- Co4Ir [I4/m]: r2SCAN meta-GGA reflectance (λ = 450 nm) 58 %, reflectance (λ = 550 nm) 64 %, reflectance (λ = 633 nm) 62 %, reflectance (λ = 650 nm) 63 %
- amorphous Hf2Si2N2O5, F-for-N substitution (F_N), site-to-site average: HSE06 hybrid DFT (remark: this method failed its lab check in oxides; a learned potential made the glass; only 2 of 6 sites gave a value) effective U for charge state 0 2.28 eV
- Zn3(AsO4)2 [P21/c], N on O's site, site 4e at 0.18 0.63 0.75: HSE06 hybrid DFT ε(1+/0) − E_v 0.75 eV, E_c − ε(1+/0) 3.63 eV, ε(0/1-) − E_v 2.47 eV, E_c − ε(0/1-) 1.91 eV
- Co10Ge5Mn4V [R-3m]: r2SCAN+SOC net spin magnetization 1.16 T
- As6Sn2Sr5 [Pbam]: r2SCAN+rVV10 principal component of the electric field gradient at the tin site -4.90 ×10²¹ V/m², quadrupole asymmetry parameter for tin 0.55
- CaPdGaGe [R3m]: PET-MAD-S 1.6 (machine-learned potential) wavenumber of the lowest-lying optical phonon at the Brillouin zone centre (negative if imaginary) 103.9 cm⁻¹
- CoCuSn4 [P4/mmm]: r2SCAN meta-GGA bulk elastic modulus 78 GPa
- OSe2TeY [P4/nmm]: SCAN D(E) averaged from about 0.2 eV below to about 0.2 eV above E_F 0.141 states/eV per atom
- Br6In2Pa [P21/c]: r2SCAN+rVV10 V/N 34.6 Å³/atom
- Co2Ni2Pd [I4/mmm], (110) surface plane, 7.2 Å thick: HSE06 hybrid DFT (remark: doubtful: it includes the strain energy of another functional's geometry) surface energy per unit area 1.42 J/m^2
- Zr3Cr2Ga6 [Pmmn], j: 0.85, double counting: fixed, bands: pbesol, kelvin: 600: PBEsol+DMFT at 600 K with J = 0.85 eV and a fixed double counting, paramagnetic DMFT gap in the paramagnetic phase 0.0 eV, largest long-lived local moment of the paramagnet along a single axis from dynamical mean-field theory 3.05 Bohr magnetons, highest DMFT-calculated instantaneous local moment along the quantization axis 3.463 Bohr magnetons
- Zn2SeS [P3m1]: r2SCAN meta-GGA bulk elastic modulus 71 GPa
- AgMg2InS4 [Pmn21], temperature: 300: r2SCAN+rVV10 maximum directional lattice thermal conductivity at 300 K from the Boltzmann transport equation with r2SCAN 2.85 W m-1 K-1, direction-averaged phonon thermal conductivity of the isotopically pure crystal at 300 K from the Boltzmann transport equation with r2SCAN 2.37 W m-1 K-1, 4ph share of heat-carrying phonon scattering at T = 300 K in vdW-corrected r2SCAN 21.7 %, Λ at κ_cum/κ_L = 0.5 (r2SCAN phonon BTE, 300 K) 52.6 nm, lattice thermal conductivity along the a axis at 300 K from the Boltzmann transport equation with r2SCAN 2.85 W m-1 K-1, b-axis κ_l at T = 300 K obtained by solving the BTE with the r²SCAN functional 1.98 W m-1 K-1
- amorphous Si23.8Y15.2O42.1N18.9: r2SCAN+rVV10 (remark: a learned potential made the glass) minimum thermal conductivity at 300 K (Cahill-Pohl model) 1.1 W m-1 K-1, high-temperature amorphous limit of thermal conductivity (Cahill–Pohl) 1.3 W m-1 K-1, v_L 6.22 km/s, transverse acoustic velocity 3.43 km/s
- HfMg6S8 [Fm-3m]: r2SCAN meta-GGA ε_inf 5.21, ionic dielectric constant 9.88, refractive index 2.28, double refraction 0.000, sub-gap reflectivity R 0.153, electronic polarizability α_e 39.5 Å³ per formula unit
- ordered Mg0.6Hg0.4Se [I-4m2], +1.5% (001) biaxial strain, out-of-plane dimension fixed: MACE-MPA-0 (machine-learned potential) elastic strain energy 3.459 meV atom⁻¹, direction-averaged in-plane stress σ_ip (positive for tension) 1.248 GPa
- Ba2O4Th [Pbam], (111) surface plane: r2SCAN meta-GGA surface energy per unit area 0.76 J/m^2
- Al2Ga2Mg [I4/mmm]: r2SCAN meta-GGA V/N 18.6 Å³/atom
- copper cobalt sulfide [Fd-3m]: r2SCAN meta-GGA interband imaginary permittivity ε″ at 3 eV 9.5, interband imaginary permittivity ε″ at 5 eV 2.6
- AsHgSb [R3m]: r2SCAN+rVV10 (remark: has imaginary modes) minimum phonon frequency (negative if imaginary) -10 cm⁻¹, frequency of the highest phonon mode 236 cm⁻¹
- YMg2Pd4Zn [R-3m]: r2SCAN meta-GGA width of the hyperbolic region 0.00 eV, mean interband ε″ (800–2500 nm) 24
- CdIrO6Sr2 [P21/c]: r2SCAN meta-GGA hole eff. mass (6° from ab-plane normal) 2.2 mₑ, hole effective mass along the b axis 3.5 mₑ, hole effective mass at 6° from the a axis 4.3 mₑ
- BiS2SeY4 [P2/m]: r2SCAN meta-GGA absorption cross section per particle volume (C_abs/V) for a small sphere immersed in water, 400 to 700 nm 21 μm²/μm³, absorption cross section per particle volume (C_abs/V) for a small sphere immersed in water, 700 to 1350 nm 10 μm²/μm³
- O24Ti5V14 [P-3m1]: r2SCAN+U net magnetization 0.00 μB/atom